Compound & Space group & Theory & Result \\
\hline
rhombohedral CaZnO$_2$ & No. 166 & DFT (r2SCAN) & conventional cell volume (hexagonal axes, 12 atoms) 138.5 Å³; volume per atom 11.54 Å³ \\
A-site-ordered perovskite SmCu₃Fe₄O₁₂ & - & r²SCAN+U & volume of the unit cell 403.2 Å³; number of formula units Z 2; volume per atom 10.08 Å³ \\
tetragonal CaNbRh$_2$ & No. 123 & MACE-MPA-0 (machine-learned potential) & unit cell volume 74.47 Å³; number of formula units Z 1 \\
tetragonal La$_2$Ni$_2$SnSiN$_2$ & No. 99 & r²SCAN-L & unit-cell volume (8 atoms) 133.8 Å³; volume per atom 16.72 Å³ \\
orthorhombic GdBiFe$_2$O$_6$ & No. 31 & hybrid DFT (HSE06) & volume of the conventional unit cell (Z = 2) 234.0 Å³ \\
triclinic Ag$_2$Al$_2$S$_2$TeSe & No. 1 & DFT (PBEsol) & cell volume 188.5 Å³; number of formula units Z 1 \\
rhombohedral Ca$_2$Mg$_3$Pd & No. 166 & DFT (r2SCAN) & volume of the conventional unit cell (hexagonal axes, 18 atoms) 442.6 Å³ \\
rhombohedral Ba$_3$Mg$_3$AsP$_2$H$_3$ & No. 146 & DFT (PBEsol) & unit cell volume (hexagonal axes) 741.1 Å³; number of formula units Z 3 \\
rock-salt titanium nitride & - & DFT (PBE) & unit cell volume 76.59 Å³; number of atoms in the cell 8 \\
tetragonal Cu$_2$InAlSe$_4$ & No. 82 & HSEsol & unit-cell volume 361.3 Å³; number of atoms in the cell 16; volume per atom 22.58 Å³ \\
orthorhombic Sc$_2$Rh$_3$Al & No. 65 & DFT (r2SCAN) & unit-cell volume 184.4 Å³; number of atoms in the cell 12 \\
ReO3-type tungsten trioxide & - & PET-MAD-S 1.6 (machine-learned potential) & volume of the unit cell 54.67 Å³; number of formula units Z 1; volume per atom 13.67 Å³ \\
Ti4Cd4InB6 & P3m1 & DFT (PBEsol) & volume of the conventional unit cell 198.8 Å³; number of atoms in the cell 15; volume per atom 13.25 Å³ \\
trigonal PbSi$_2$ & No. 156 & DFT (PBEsol) & unit cell volume (12 atoms) 304.2 Å³ \\
NaBa4Be2Ti2B6O18Cl3 & P42nm & DFT (PBEsol) & cell volume 1022 Å³; number of formula units Z 2 \\
Sc2SnO & P3121 & DFT (r2SCAN) & unit cell volume 250.7 Å³; number of formula units Z 3 \\
hexagonal Li$_2$CSe$_3$ & No. 193 & DFT (PBEsol) & cell volume (12 atoms) 216.8 Å³; volume per atom 18.06 Å³ \\
orthorhombic TlInTe & No. 36 & PET-OMAD-S (machine-learned potential) & unit cell volume (Z = 4) 385.2 Å³ \\
orthorhombic Ga$_3$Al$_3$P$_4$Sb$_2$ & No. 25 & PET-MAD-S 1.6 (machine-learned potential) & unit-cell volume (12 atoms) 275.7 Å³ \\
perovskite KMgF3 & Pm-3m & DFT (PBE) & unit cell volume (5 atoms) 66.44 Å³ \\
CuAsO4 & C2/c & DFT (r2SCAN) & volume of the conventional unit cell (24 atoms) 323.8 Å³ \\
cubic CoInSn & No. 216 & MS-PBEl & unit cell volume (Z = 4) 230.2 Å³ \\
CuBO$_2$ delafossite & - & r²SCANh & unit cell volume (hexagonal axes, 12 atoms) 89.52 Å³ \\
monoclinic Cd$_2$HgZnSe$_4$ & No. 8 & PET-OMat-S (machine-learned potential) & unit-cell volume (32 atoms) 861.9 Å³ \\